Simulation summary

Compound	Space group	Method	Remark	Net magnetic moment [μB/formula unit]
MnCuZn<sub>2</sub>	P4/mmm	r2SCAN	-	0.00
CaFeO2Cl	C2/m	MS-B86bl	other calculations of this phase find no net moment	5.0
NbCo<sub>3</sub>	I4/mmm	PBEsol	another spin order may be lower	1.89
Fe<sub>2</sub>Co<sub>3</sub>Ni<sub>3</sub>	P4mm	r2SCAN	another spin order may be lower	13.15
Ho3ScO6	R-3	HSE06	4f moments left out	0.00
Na<sub>2</sub>Al<sub>2</sub>SeS<sub>3</sub>	Fmm2	r2SCAN	-	0.00
Ge<sub>2</sub>C	Cmmm	r2SCAN	-	0.00
MgCo4In	F-43m	r2SCAN	-	7.06
La<sub>2</sub>(SeO<sub>3</sub>)<sub>3</sub>	Cc	r2SCAN	-	0.00
Co<sub>4</sub>CuSn<sub>5</sub>	P4/mmm	LDA	another spin order may be lower	1.73
Mn<sub>3</sub>Sn(PO<sub>4</sub>)<sub>4</sub>	Pm	r2SCAN+U	-	0.00
LaTcGe	P4/nmm	r2SCAN	-	0.00
Li<sub>2</sub>Sr<sub>2</sub>Ge<sub>3</sub>	Cmcm	r2SCAN+rVV10	-	0.00
NaTiSi<sub>2</sub>O<sub>6</sub> pyroxene	C2/c	PBE	-	1.0
RbCuH<sub>2</sub>	R-3m	r2SCAN	-	0.00
SrLa<sub>4</sub>H<sub>10</sub>	R-3m	r2SCAN	-	0.00